Calculated properties

Task: estimate the r2SCAN result for CoZnSb [No. 216].
Answer: unscreened plasma energy of free electrons 6.17 eV, lowest plasmon 16.37 eV, plasmonic quality −ε1/ε2 at 633 nm 0.04, sunlight absorbed by an opaque piece 40 %, daylight through a 10 nm film 33 % and mean interband ε2 from 800 to 2500 nm 15

Task: estimate the r2SCAN result for Sr2Rh3Pt [No. 166].
Answer: unscreened plasma energy of free electrons 4.42 eV, least unscreened plasma energy over polarisations 4.33 eV, lowest plasmon 9.18 eV, plasmonic quality −ε1/ε2 at 633 nm 0.74, sunlight absorbed by an opaque piece 34 % and daylight through a 10 nm film 28 %

Task: estimate the r2SCAN result for Sr2MgSbO6 [No. 225].
Answer: unscreened plasma energy of free electrons 1.93 eV, lowest plasmon 1.25 eV, width of clear window above plasmon 0.00 eV, sunlight absorbed by an opaque piece 80 %, daylight through a 10 nm film 99 % and mean interband ε2 from 800 to 2500 nm 2.9

Q: What does r2SCAN give for TiVP2 [No. 164]?
A: The unscreened plasma energy of free electrons is 2.64 eV, the lowest plasmon is 20.07 eV, the sunlight absorbed by an opaque piece is 49 %, the daylight through a 10 nm film is 29 % and the mean interband ε2 from 800 to 2500 nm is 33.

Task: estimate the r2SCAN result for SrTaO3 [No. 62].
Answer: unscreened plasma energy of free electrons 4.93 eV, lowest plasmon 2.25 eV, width of clear window above plasmon 0.13 eV, plasmonic quality −ε1/ε2 at 633 nm 4.4, sunlight absorbed by an opaque piece 35 % and daylight through a 10 nm film 90 %

Q: What does r2SCAN give for Hf4AlGe [No. 97]?
A: The unscreened plasma energy of free electrons is 3.15 eV, the least unscreened plasma energy over polarisations is 2.80 eV, the lowest plasmon is 17.02 eV, the sunlight absorbed by an opaque piece is 47 %, the daylight through a 10 nm film is 29 % and the width of hyperbolic range is 0.00 eV.

Q: What does r2SCAN give for CaPd2Al4 [No. 136]?
A: The unscreened plasma energy of free electrons is 4.67 eV, the least unscreened plasma energy over polarisations is 4.59 eV, the lowest plasmon is 14.61 eV, the plasmonic quality −ε1/ε2 at 633 nm is 0.57, the sunlight absorbed by an opaque piece is 31 % and the daylight through a 10 nm film is 24 %.

Task: estimate the r2SCAN result for Hf3Rh2Pd [No. 123].
Answer: unscreened plasma energy of free electrons 5.74 eV, least unscreened plasma energy over polarisations 4.22 eV, lowest plasmon 12.21 eV, plasmonic quality −ε1/ε2 at 633 nm 0.64, sunlight absorbed by an opaque piece 36 % and daylight through a 10 nm film 50 %

Task: estimate the r2SCAN result for Ni3RuB2 [No. 12].
Answer: unscreened plasma energy of free electrons 2.89 eV, least unscreened plasma energy over polarisations 2.19 eV, plasmonic quality −ε1/ε2 at 633 nm 0.37, sunlight absorbed by an opaque piece 39 %, daylight through a 10 nm film 29 % and width of hyperbolic range 0.00 eV

Task: estimate the r2SCAN result for WNi3 [No. 59].
Answer: unscreened plasma energy of free electrons 3.93 eV, least unscreened plasma energy over polarisations 2.70 eV, lowest plasmon 15.96 eV, sunlight absorbed by an opaque piece 39 %, daylight through a 10 nm film 10 % and width of hyperbolic range 0.00 eV

Q: What does r2SCAN give for Ca2CuAu3Ge4 [P-4m2]?
A: The unscreened plasma energy of free electrons is 5.33 eV, the least unscreened plasma energy over polarisations is 5.13 eV, the lowest plasmon is 13.62 eV, the plasmonic quality −ε1/ε2 at 633 nm is 0.63, the sunlight absorbed by an opaque piece is 37 % and the daylight through a 10 nm film is 47 %.

Task: estimate the r2SCAN result for Y3GaS2 [No. 71].
Answer: unscreened plasma energy of free electrons 2.94 eV, least unscreened plasma energy over polarisations 2.55 eV, lowest plasmon 14.48 eV, sunlight absorbed by an opaque piece 54 %, daylight through a 10 nm film 42 % and width of hyperbolic range 0.00 eV